Simulation summary

[r²SCAN] orthorhombic ZrBe (Cmcm): quadrupole coupling size (Be) = 0.444 MHz, highest NQR line (Be) = 0.222 MHz
[r²SCAN] Ti2Ta3Ru (P63/mmc): quadrupole coupling size (Ta) = 645 MHz, highest NQR line (Ta) = 138 MHz, field gradient Vzz (Ru) = 5.03 ×10²¹ V/m², field gradient's asymmetry (Ru) = 0.00, quadrupole coupling size (Ru) = 56.0 MHz, highest NQR line (Ru) = 16.8 MHz
[r²SCAN] rhombohedral Mo3S3Br (R-3): quadrupole coupling size (S) = 6.46 MHz, highest NQR line (S) = 3.39 MHz, field gradient Vzz (Br) = 12.5 ×10²¹ V/m², field gradient's asymmetry (Br) = 0.00, quadrupole coupling size (Br) = 93.1 MHz, highest NQR line (Br) = 46.5 MHz
[r²SCAN+rVV10] triclinic C9H11CuNO3 (P-1): quadrupole coupling size (Cu) = 37.0 MHz, highest NQR line (Cu) = 18.8 MHz
[r²SCAN] Ta4VGe3 (I4/mcm): quadrupole coupling size (V) = 6.34 MHz, highest NQR line (V) = 1.36 MHz
[r²SCAN+U] rhombohedral CaMn3(CO3)4 (R32): quadrupole coupling size (Mn) = 10.7 MHz, highest NQR line (Mn) = 3.22 MHz
[r²SCAN] Rb2K6Au2O (P-31m): quadrupole coupling size (K) = 4.86 MHz, highest NQR line (K) = 2.43 MHz, field gradient Vzz (O) = 0.23 ×10²¹ V/m², field gradient's asymmetry (O) = 0.04, quadrupole coupling size (O) = 0.144 MHz, highest NQR line (O) = 0.043 MHz
[r²SCAN] NaNpTiO6 (P-31c): quadrupole coupling size (O) = 1.59 MHz, highest NQR line (O) = 0.461 MHz
[r²SCAN] tetragonal Ba2Sr2Pd (P4/mmm): quadrupole coupling size (Pd) = 38.1 MHz, highest NQR line (Pd) = 11.4 MHz
[r²SCAN] tetragonal Sr4ZnIn (P4/mmm): quadrupole coupling size (In) = 145 MHz, highest NQR line (In) = 24.2 MHz
[r²SCAN] trigonal BaAl2Si2O8 (P-3m1): quadrupole coupling size (Al) = 2.50 MHz, highest NQR line (Al) = 0.751 MHz, field gradient Vzz (Si) = -0.71 ×10²¹ V/m², field gradient's asymmetry (Si) = 0.00
[r²SCAN] rhombohedral BiMgIn2O6 (R3): quadrupole coupling size (Mg) = 2.18 MHz, highest NQR line (Mg) = 0.655 MHz
[r²SCAN] InAm2NbO7 (Imma): quadrupole coupling size (Nb) = 86.1 MHz, highest NQR line (Nb) = 14.2 MHz
[r²SCAN+rVV10] rhombohedral Ra2CuO2Br (R-3m): quadrupole coupling size (Br) = 11.4 MHz, highest NQR line (Br) = 5.70 MHz
[r²SCAN] RbHg(HF2)F4 (P-1): quadrupole coupling size (H) = 0.048 MHz
[r²SCAN] tetragonal Fe3Co4Ga (P4/mmm): quadrupole coupling size (Ga) = 1.17 MHz, highest NQR line (Ga) = 0.586 MHz